DFT results

r2SCAN+U predicts that Cu3Mg2OsO6 (space group C2/m, #12) has a conventional cell volume of 278.2 Å³ and a number of formula units Z of 2. PET-OMat-S (machine-learned potential) gives MgZn2O3 (space group P3m1) a unit cell volume of 148.2 Å³ and a number of formula units Z of 2. MACE-MPA-0 (machine-learned potential) predicts that Mg3Sc (space group Imm2, #44) has a unit-cell volume of 187.3 Å³ and a number of atoms in the cell of 8. PET-OMAD-S (machine-learned potential) predicts that LiZrIrSn (space group P4_2/mmc, #131) has a unit cell volume (Z = 2) of 135.0 Å³.